| compound | space group | functional | result |
|---|---|---|---|
| trigonal YGaN₂ | P3m1 | DFT-PBEsol | unit cell volume 174.9 Å³; number of atoms in the cell 12 |
| monoclinic Na₆Ni₃MnSb₂O₁₂ | P2 | r2SCAN+U | unit cell volume (24 atoms) 265.0 Å³ |
| hexagonal BiSe | P6₃mc | GFN1-xTB (tight binding) | unit cell volume 106.7 Å³; number of atoms in the cell 4 |
| monoclinic C₁₈H₁₀Cl₂N₂ | P2₁/c | r2SCAN+D3(BJ) | unit-cell volume (Z = 2) 644.2 Å³; volume per atom 10.06 Å³ |